Calculated properties

crystal, symmetry, functional, remark, result
InAc2Te, R-3m, r2SCAN+rVV10, -, total spin moment 0.00 μB/formula unit
FeSmGe, P4/nmm, DFT-PBEsol, another spin order may be lower, net magnetic moment 5.76 μB per formula unit
NbTa2LaN6, P-1, DFT-r2SCAN, -, total magnetic moment 0.00 μB per formula unit
CuGeAsSe, R3m, r2SCAN+rVV10, -, magnetic moment 0.00 μB/formula unit
Mg2HgS3, Fdd2, DFT-r2SCAN, -, total spin moment 0.00 μB/formula unit
AlHSe, C2, r2SCAN+rVV10, -, magnetic moment 0.00 μB per formula unit
RuMo, Cmmm, DFT-r2SCAN, -, magnetic moment per formula unit 0.00 μB
CoGe2, Fm-3m, DFT-r2SCAN, -, net moment 0.00 μB per formula unit